DFT results

Q: What does DFT (r2SCAN) give for Fe3CrZr2 (P63/mmc)?
A: The E_hull is 91 meV atom⁻¹, the energy of cohesion is 4.87 eV atom⁻¹, the D(E_F) is 0.81 per eV per atom, the γ_band is 11.52 mJ/(mol K²) and the ρ_calc is 7.41 g/cm³.

Q: What does DFT (r2SCAN) give for Ru2EuAs2 (I4/mmm)?
A: The heat capacity at 50 K and constant volume is 40.0 J/(mol K), the heat capacity at 100 K and constant volume is 79.0 J/(mol K), the heat capacity at 200 K and constant volume is 109.0 J/(mol K), the heat capacity at 298 K and constant volume is 117.0 J/(mol K), the heat capacity at 600 K and constant volume is 122.5 J/(mol K) and the heat capacity at 1000 K and constant volume is 124.0 J/(mol K).

Q: What does DFT (r2SCAN) give for hexagonal perovskite Nb4Ba5O15?
A: The heat capacity at 50 K and constant volume is 106 J/(mol K), the heat capacity at 100 K and constant volume is 245 J/(mol K), the heat capacity at 200 K and constant volume is 406 J/(mol K), the heat capacity at 298 K and constant volume is 485 J/(mol K), the heat capacity at 600 K and constant volume is 562 J/(mol K) and the heat capacity at 1000 K and constant volume is 586 J/(mol K).

Task: estimate the r²SCAN+rVV10 result for Mo6ZnTe6 (C2).
Answer: E_hull 9 meV atom⁻¹, energy of cohesion 4.32 eV atom⁻¹, D(E_F) 0.06 per eV per atom, γ_band 1.9 mJ/(mol K²), ρ_calc 7.09 g/cm³ and formation energy with SOC -0.261 eV atom⁻¹

Q: What does DFT (r2SCAN) give for SnAg6Sr2 (P-3m1)?
A: The E_hull is 66 meV atom⁻¹, the energy of cohesion is 2.92 eV atom⁻¹, the D(E_F) is 0.40 per eV per atom, the γ_band is 8.37 mJ/(mol K²), the ρ_calc is 7.52 g/cm³ and the formation energy with SOC is -0.246 eV atom⁻¹.

Task: estimate the DFT (r2SCAN) result for CaSc4Ag5 (P4/mmm).
Answer: E_hull 11 meV atom⁻¹, energy of cohesion 3.52 eV atom⁻¹, D(E_F) 0.67 per eV per atom, γ_band 15.8 mJ/(mol K²) and ρ_calc 6.06 g/cm³

Q: What does DFT (r2SCAN) give for Cu9Mn3Nd2As7 (P-6)?
A: The E_hull is 32 meV atom⁻¹, the D(E_F) is 0.08 per eV per atom, the γ_band is 4.2 mJ/(mol K²), the ρ_calc is 7.65 g/cm³ and the total magnetic moment μ_tot excluding 4f electrons is 4.85 μB per formula unit.

Q: What does r²SCAN+rVV10 give for Bi3In2Mg2 (P-1)?
A: The E_hull is 88 meV atom⁻¹, the energy of cohesion is 2.45 eV atom⁻¹, the D(E_F) is 0.27 per eV per atom, the γ_band is 4.41 mJ/(mol K²), the ρ_calc is 7.38 g/cm³ and the formation energy with SOC is -0.069 eV atom⁻¹.

Q: What does DFT (r2SCAN) give for AgMgCaGe2 (I-4m2)?
A: The E_hull is 0.0 meV atom⁻¹, the energy of cohesion is 3.33 eV atom⁻¹, the D(E_F) is 0.19 per eV per atom, the γ_band is 2.25 mJ/(mol K²) and the ρ_calc is 5.05 g/cm³.

Task: estimate the DFT (r2SCAN) result for RhGaS3 (Pnma).
Answer: heat capacity at 50 K and constant volume 19.5 J/(mol K), heat capacity at 100 K and constant volume 52.5 J/(mol K), heat capacity at 200 K and constant volume 94.0 J/(mol K), heat capacity at 298 K and constant volume 109.0 J/(mol K), heat capacity at 600 K and constant volume 120.5 J/(mol K) and heat capacity at 1000 K and constant volume 123.0 J/(mol K)

Q: What does r²SCAN+rVV10 give for La5Si2As2 (Cmce)?
A: The E_hull is 13 meV atom⁻¹, the energy of cohesion is 5.30 eV atom⁻¹, the D(E_F) is 0.74 per eV per atom, the γ_band is 15.66 mJ/(mol K²) and the ρ_calc is 6.00 g/cm³.

Q: What does r²SCAN+rVV10 give for ZrSb (P63/mmc)?
A: The E_hull is 32 meV atom⁻¹, the energy of cohesion is 5.19 eV atom⁻¹, the D(E_F) is 0.39 per eV per atom, the γ_band is 1.86 mJ/(mol K²), the ρ_calc is 7.15 g/cm³ and the formation energy with SOC is -0.807 eV atom⁻¹.